Simulation summary

According to MACE-MPA-0 (machine-learned potential), cubic dicalcium iron hexahydride [Fm$\bar{3}$m, no. 225] has a volume of the unit cell (36 atoms) of 338.2 Å³ and a volume per atom of 9.395 Å³.

According to rVV10, monoclinic ethenetetracarbonitrile [P2$_{1}$/c, no. 14] has a volume of the unit cell of 298.8 Å³, a number of atoms in the cell of 20 and a volume per atom of 14.94 Å³.

According to PBE, tetragonal CdLa$_{2}$O$_{2}$Se$_{2}$ [P4$_{2}$/nmc, no. 137] has a volume of the unit cell (14 atoms) of 316.5 Å³.

According to PET-OMAD-S (machine-learned potential), orthorhombic Au$_{2}$CaGeS$_{4}$ [I222, no. 23] has a volume of the unit cell of 362.3 Å³ and a number of atoms in the cell of 16.

At the PBE level, hexagonal KCs$_{2}$As [P6$_{3}$/mmc, no. 194] shows a volume of the unit cell (8 atoms) of 369.3 Å³.

According to SevenNet-0 (machine-learned potential), trigonal Os$_{2}$RuZn$_{3}$F$_{18}$ [P3, no. 143] has a volume of the unit cell of 336.1 Å³ and a number of atoms in the cell of 24.

At the r2SCAN level, tetragonal Al$_{2}$Ti$_{2}$Zr [P4/mbm, no. 127] shows a volume of the unit cell (Z = 2) of 180.2 Å³.

At the r2SCAN level, monoclinic Pd$_{3}$RhSi$_{4}$ [Pm, no. 6] shows a volume of the unit cell of 115.9 Å³, a number of atoms in the cell of 8 and a volume per atom of 14.49 Å³.